DFT results

Task: estimate the PBE result for YVCo₃C (#191).
Answer: unit-cell volume (12 atoms) 148.3 Å³ and volume per atom 12.36 Å³